Computed values

At the LDA level, LaNi2Si2 (I4/mmm) shows a cell volume (Z = 2) of 155.4 Å³.
At the PBEsol level, Y6Cu2AlIn3 (I4mm) shows a volume of the conventional unit cell of 558.9 Å³, a number of formula units Z of 2 and a volume per atom of 23.29 Å³.